Calculated properties

Crystal & Space group & System & Functional & Result \\
\hline
Mg$_{3}$PdZn$_{2}$ & P4/mmm, #123 & - & PET-MAD-S 1.6 (machine-learned potential) & lowest optical phonon at the zone centre (negative if imaginary) 93.17 cm⁻¹ \\
Al$_{4}$CoRu$_{2}$ & R-3m, #166 & [11-20] axis strained uniaxially by +2% & r2SCAN & lowest optical phonon at the zone centre (negative if imaginary) 98.42 cm⁻¹ \\
Al$_{2}$Be$_{2}$NP$_{5}$Si$_{2}$ & P1, #1 & uniaxial [100] strain of -3.6%, laterally clamped & PBEsol & lowest optical phonon at the zone centre (negative if imaginary) 113.1 cm⁻¹ \\
BBrClI & P2$_{1}$/m, #11 & at a pressure of 1 GPa & rVV10 & lowest optical phonon at the zone centre (negative if imaginary) 30.55 cm⁻¹ \\
hexagonal B$_{2}$Nb & - & (10-10) in-plane biaxial strain of +1.6%, no out-of-plane cell relaxation & PBEsol+SOC & lowest optical phonon at the zone centre (negative if imaginary) 398.0 cm⁻¹ \\
Cs$_{2}$MgSTe$_{2}$Zn & Cm, #8 & - & PBEsol & lowest optical phonon at the zone centre (negative if imaginary) 45.87 cm⁻¹; mean electronic relative permittivity 5.201; long-wavelength refractive index (mean over directions) 2.281 \\
Pt$_{2}$Se$_{6}$Zr & P-3m1, #164 & - & rev-vdW-DF2 & lowest optical phonon at the zone centre (negative if imaginary) 23.33 cm⁻¹ \\
MgZn4O5 & I-4m2 & - & HSE06 & lowest optical phonon at the zone centre (negative if imaginary) 93.69 cm⁻¹ \\
NbRuMo & P3m1 & - & SevenNet-l3i5 (machine-learned potential) & lowest optical phonon at the zone centre (negative if imaginary) 65.59 cm⁻¹ \\
Ga2AlN2P & Imm2 & - & WC & lowest optical phonon at the zone centre (negative if imaginary) 146.7 cm⁻¹ \\
CsF$_{6}$HgY & P312, #149 & [0001] axis strained uniaxially by +1% & r2SCAN & lowest optical phonon at the zone centre (negative if imaginary) 50.25 cm⁻¹; mean electronic relative permittivity 2.079; long-wavelength refractive index (mean over directions) 1.442; birefringence (extraordinary less ordinary index) -0.070 \\
AgMgRbTe$_{2}$ & I-4m2, #119 & [001] axis strained uniaxially by -0.5% & PBEsol & lowest optical phonon at the zone centre (negative if imaginary) 47.30 cm⁻¹; mean electronic relative permittivity 6.369; long-wavelength refractive index (mean over directions) 2.524 \\
Cu$_{5}$Nb & Cmmm, #65 & - & PBEsol & lowest optical phonon at the zone centre (negative if imaginary) -46.34 cm⁻¹ \\
Al$_{2}$GaInN$_{5}$Sc & Cm, #8 & - & r2SCAN & lowest optical phonon at the zone centre (negative if imaginary) 104.8 cm⁻¹; mean electronic relative permittivity 5.488; long-wavelength refractive index (mean over directions) 2.343 \\
CrO$_{6}$Sn$_{2}$Zn & R3, #146 & - & PBEsol & lowest optical phonon at the zone centre (negative if imaginary) 94.37 cm⁻¹ \\
Pb4CGe3 & P-4m2 & +3% biaxial strain in the (001) plane, other dimensions held & r2SCAN & lowest optical phonon at the zone centre (negative if imaginary) 31.42 cm⁻¹ \\